1. MgPt3 (Cmmm), neutral Mg-on-Pt antisite (next to 4 Mg and 8 Pt), 32-atom cell, Pt-rich: DFT-HSE06 (remark: doubtful: it includes the strain energy of another functional's geometry) defect formation energy 1.80 eV